Computed values

CuCrSnS4 [Imma], at 600 K
functional: r2SCAN
frequency below which heat is carried (50%): 42 cm-1
frequency below which heat is carried (90%): 98 cm-1